First-principles data

## PdCu3Ga3 (P63/m)
r2SCAN results
spectral width of the hyperbolic regime: 0.00 eV
mean interband ε″ (800–2500 nm): 32

## Sr3Pd4Ga2 (C2/m)
r2SCAN results
spectral width of the hyperbolic regime: 0.00 eV
mean interband ε″ (800–2500 nm): 33

## TaLiH₄ (P4/mmm)
r2SCAN results
spectral width of the hyperbolic regime: 0.00 eV
mean interband ε″ (800–2500 nm): 15

## Ga₆Zn₈Ag (R3̄)
r2SCAN results
spectral width of the hyperbolic regime: 0.00 eV
mean interband ε″ (800–2500 nm): 115

## Rh₂SbTe₂ (P6₃/mmc)
r2SCAN+rVV10 results
spectral width of the hyperbolic regime: 0.00 eV
mean interband ε″ (800–2500 nm): 36

## CaRh2In (P4/mmm)
r2SCAN results
spectral width of the hyperbolic regime: 0.00 eV
mean interband ε″ (800–2500 nm): 24

## Zr2SeS2 (C2/m)
r2SCAN results
spectral width of the hyperbolic regime: 0.00 eV
mean interband ε″ (800–2500 nm): 14

## Ga₅Pd₂Sr (Immm)
r2SCAN results
spectral width of the hyperbolic regime: 0.00 eV
mean interband ε″ (800–2500 nm): 43

## Ag₂PtCa₈ (C2/m)
r2SCAN results
spectral width of the hyperbolic regime: 0.00 eV
mean interband ε″ (800–2500 nm): 28

## Hf6Ni2N (C2/m)
r2SCAN results
spectral width of the hyperbolic regime: 0.00 eV
mean interband ε″ (800–2500 nm): 39

## In₄PdBa (Cmcm)
r2SCAN results
spectral width of the hyperbolic regime: 0.00 eV
mean interband ε″ (800–2500 nm): 51

## Ag₃CoY₄ (P4/mmm)
r2SCAN results
spectral width of the hyperbolic regime: 0.00 eV
mean interband ε″ (800–2500 nm): 26

## W₃Ti₂Si₄ (P2₁/c)
r2SCAN results
spectral width of the hyperbolic regime: 0.00 eV
mean interband ε″ (800–2500 nm): 51

## Mo₂Nb₆Ti (C2/m)
r2SCAN results
spectral width of the hyperbolic regime: 0.00 eV
mean interband ε″ (800–2500 nm): 51

## InZnPd (Cmcm)
r2SCAN results
spectral width of the hyperbolic regime: 0.00 eV
mean interband ε″ (800–2500 nm): 32

## In₂Zr₉Hf (P4/mmm)
r2SCAN results
spectral width of the hyperbolic regime: 0.00 eV
mean interband ε″ (800–2500 nm): 56